With vdW-DF-cx, we obtain for AgGeBr3 [R3c] a unit cell volume (hexagonal axes) of 816.6 Å³ and a number of formula units Z of 6. Calculations on AlCuCo [#216] with PBEsol yield a unit cell volume (Z = 4) of 164.1 Å³. With r2SCAN+rVV10, we obtain for Bi₂Ca₄N [#139] a unit cell volume of 373.0 Å³ and a number of formula units Z of 2. With SevenNet-l3i5 (machine-learned potential), we obtain for Be₂KBO₃Cl₂ [#155] a unit cell volume (hexagonal axes, Z = 3) of 455.7 Å³. With PBE, we obtain for Au₂BaGeSe₄ [#23] a unit cell volume of 468.0 Å³ and a number of atoms in the cell of 16. With r2SCAN+rVV10, we obtain for InCoLa₄ [#12] a unit cell volume (Z = 4) of 708.0 Å³. Calculations on InMg₃Y₄ [#166] with r²SCAN yield a unit cell volume (hexagonal axes) of 653.5 Å³ and a number of atoms in the cell of 24. With PBE+D3(BJ), we obtain for Li₄Cl₃I [#166] a unit cell volume (hexagonal axes) of 440.6 Å³ and a number of atoms in the cell of 24. Calculations on SnAgSb [#216] with MACE-MPA-0 (machine-learned potential) yield a unit cell volume of 327.6 Å³, a number of formula units Z of 4 and a volume per atom of 27.30 Å³. Calculations on Ag₅AsSe₄Cl₂ [#38] with r2SCAN+rVV10 yield a unit cell volume of 563.3 Å³, a number of formula units Z of 2 and a volume per atom of 23.47 Å³. With r²SCAN, we obtain for Mg7Ge4 [P-43m] a unit cell volume (11 atoms) of 254.8 Å³. Calculations on Rh₆Sm₂BC [#225] with PET-OMat-S (machine-learned potential) yield a unit cell volume of 599.8 Å³ and a number of formula units Z of 4. Calculations on HfZrIr2Co2Cd2 [P-4m2] with MACE-MPA-0 (machine-learned potential) yield a unit cell volume of 131.1 Å³ and a number of formula units Z of 1. Calculations on Sn₂Cu₃Ag₃ [#6] with PBEsol yield a unit cell volume (Z = 1) of 128.9 Å³. Calculations on Zn₂La₃ [#139] with HSE06 yield a unit cell volume (10 atoms) of 295.3 Å³. Calculations on Zr16Au17In15 [I-43m] with r²SCAN yield a unit cell volume (Z = 2) of 2161 Å³. Calculations on tantalum phosphide (TaP) [#109] with HISS yield a unit cell volume (8 atoms) of 123.6 Å³. Calculations on Pb7SnSe8 [Fm-3m] with r²SCAN yield a unit cell volume (Z = 4) of 1870 Å³ and a volume per atom of 29.22 Å³. With PBEsol, we obtain for calcite-type indium borate a unit cell volume (hexagonal axes, Z = 6) of 315.5 Å³. Calculations on face-centered cubic lead with LDA yield a unit cell volume of 115.3 Å³, a number of atoms in the cell of 4 and a volume per atom of 28.83 Å³. Calculations on La₂Mg₂Sb₂P [#139] with LDA yield a unit cell volume (Z = 2) of 370.8 Å³. With LDA, we obtain for krypton (Kr) [#223] a unit cell volume (8 atoms) of 321.3 Å³ and a volume per atom of 40.16 Å³. With r²SCAN, we obtain for Cs4MnS5 [P-1] a unit cell volume of 676.4 Å³ and a number of atoms in the cell of 20. With rev-vdW-DF2, we obtain for SnMgSrSe₄ [#43] a unit cell volume (224 atoms) of 6451 Å³. With r²SCAN, we obtain for Ga₂Zn₁₅Y₂ [#166] a unit cell volume (hexagonal axes, 57 atoms) of 892.6 Å³ and a volume per atom of 15.66 Å³. Calculations on ZnO2 [Pa-3] with LDA yield a unit cell volume (Z = 4) of 110.9 Å³. With r²SCAN, we obtain for AlGaIn₂Se₆ [#187] a unit cell volume of 245.9 Å³ and a number of formula units Z of 1. With LAK, we obtain for β-cadmium tellurite a unit cell volume of 1266 Å³, a number of atoms in the cell of 80 and a volume per atom of 15.82 Å³. With r2SCAN+rVV10, we obtain for trigonal antimony triiodide a unit cell volume (hexagonal axes, 24 atoms) of 995.5 Å³. Calculations on Y₃C₂ [#164] with PBEsol yield a unit cell volume (Z = 1) of 101.9 Å³ and a volume per atom of 20.38 Å³. With LDA, we obtain for Ti7Mo [P4/mmm] a unit cell volume (Z = 1) of 124.9 Å³. With r2SCAN+U+rVV10, we obtain for shcherbinaite (vanadium pentoxide) a unit cell volume (Z = 2) of 172.9 Å³.